Task: estimate the r2SCAN+rVV10 result for InAg3Cs2Te4 [P42/mcm].
Answer: unit-cell volume (20 atoms) 655.8 Å³

Q: What does r2SCAN give for Bi3In5S12 [C2/m]?
A: The unit-cell volume is 1882 Å³ and the number of atoms in the cell is 80.

Task: estimate the r2SCAN result for GaAuPd2 [P4/mbm].
Answer: unit-cell volume 123.5 Å³, number of formula units Z 2 and volume per atom 15.44 Å³

Task: estimate the PET-OMAD-S (machine-learned potential) result for Sn3Pd4Hf [R-3m].
Answer: unit-cell volume (hexagonal axes, Z = 3) 431.3 Å³